Calculated properties

Within r²SCAN+rVV10, K$_{2}$AgSb (space group No. 63) is found to have a net moment of 0.00 μB/formula unit.
RuIrCo$_{3}$ (space group No. 44) was studied in HISS (remark: another spin order may be lower), where its net moment equals 8.25 μB/formula unit.
Within r²SCAN+U, Mn15O16 (space group P4/mmm) (remark: the magnetic order is undecided) is found to have a net moment of 3.00 μB/formula unit.
ScW$_{15}$Rh$_{48}$ (space group No. 42) was studied in r²SCAN, where its net moment equals 0.00 μB/formula unit.